Calculated properties

Crystal, Space group, Method, Remark, Result
Sr₂ZnO₃, "Immm, No. 71", rigid-ion Morse (force field), -, unit cell volume (12 atoms) 172.3 Å³; volume per atom 14.36 Å³
K₂HgTe₂, "C2/m, No. 12", HSE, -, unit cell volume (10 atoms) 460.7 Å³
Pt₂Ag₅, "C2/m, No. 12", PET-OMat-S (machine-learned potential), -, unit cell volume (14 atoms) 237.9 Å³
URu₂Si₂, "I4/mmm, No. 139", revPBE, -, unit cell volume 167.0 Å³; number of formula units Z 2; volume per atom 16.70 Å³
Cu₂SiSeS₂, "Imm2, No. 44", r²SCAN, -, unit cell volume (12 atoms) 222.4 Å³; volume per atom 18.53 Å³
Hg₅CrNi₂O₈, "P4/mmm, No. 123", GGA-PBEsol, doubtful: it relaxed to a cell whose proportions differ from the given one's by over 8%, unit cell volume 207.7 Å³; number of atoms in the cell 16
AgErS₂, "I4₁md, No. 109", r²SCAN, -, unit cell volume 343.5 Å³; number of atoms in the cell 16; volume per atom 21.47 Å³
MgNb2O5, Cmcm, GGA-PBEsol, -, unit cell volume 393.4 Å³; number of formula units Z 4; volume per atom 12.29 Å³